Computed values

Formula & Space group & Functional & Remark & Magnetic moment [μB per formula unit] \\
\hline
MoCuO3 & P21/m & DFT (r2SCAN) & - & 0.00 \\
RhCo6Fe5 & Cmmm & DFT (r2SCAN) & - & 26.79 \\
OsIrSbTeS2 & Pca21 & r2SCAN+rVV10 & - & 0.00 \\
Mn3ZnO4 & P3m1 & r2SCAN+U & - & 0.00 \\
Ni2KP & Pmmn & DFT (PBE) & - & 0.00 \\
Pt4FeNi3 & P4/mmm & DFT (r2SCAN) & another spin order may be lower & 7.47 \\
Rh6SiAsP & Imm2 & DFT (r2SCAN) & - & 0.00 \\
VYKO4 & P4/nmm & r2SCAN+U & - & 0.00 \\
CrGeO4 & I41md & r2SCAN+U & - & 2.00 \\
Ge5O6 & F-43m & DFT (r2SCAN) & - & 0.00 \\
NaBaLuF6 & P1 & DFT (r2SCAN) & - & 0.00 \\
CoHf6Sb2 & P-62m & DFT (r2SCAN) & - & 0.00 \\
V2O3 & C2/c & r2SCAN+U & the magnetic order is undecided & 0.00 \\
Cu2LiF5 & Cmcm & revPBE & other calculations of this phase find no net moment & 1.98 \\
AlRuLa2O6 & I4/m & MS2 & another spin order may be lower & 1.00 \\
SnMnLi2S4 & I-42m & DFT (PBE) & another spin order may be lower & 5.00 \\
Pd4GaGe3 & Pm & DFT (r2SCAN) & - & 0.00 \\
Mg2Co & P-3m1 & DFT (PBEsol) & another spin order may be lower & 1.14 \\
WK2Cl6 & I4/mmm & r2SCAN+rVV10 & - & 0.00 \\
Ni5Pt2Rh & I4/mmm & AM05 & another spin order may be lower & 4.24 \\
Hf2NS2 & R-3m & r2SCAN+rVV10 & - & 0.00 \\
ReTl7P8O16F16 & C2/m & r2SCAN+rVV10 & the magnetic order is undecided & 6.00 \\
AlCoY2 & P4/mmm & hybrid DFT (HSE06) & other calculations of this phase find no net moment & 1.01 \\
Mo7CS16 & Cm & r2SCAN+D4 & - & 0.00 \\
U3ThS4 & Pm-3m & DFT (r2SCAN) & - & 0.00 \\
SnTiZn4O8 & Pmc21 & DFT (r2SCAN) & - & 0.00 \\
GaCo3Mn2S8 & R-3m & DFT (LDA) & not the ground state & 9.19 \\
InPt3Na2 & R-3m & DFT (r2SCAN) & - & 0.00 \\
CoPtMnNi & P4mm & DFT (PBEsol) & another spin order may be lower & 4.93 \\
InCs3As2 & Ibam & r2SCAN+rVV10 & - & 0.00 \\
Ni3CoMn4Ge4 & Pm & DFT (r2SCAN) & the magnetic order is undecided & 0.00 \\
Al2La8Ba2O3Te2 & I4/mmm & r2SCAN+rVV10 & the magnetic order is undecided & 0.67 \\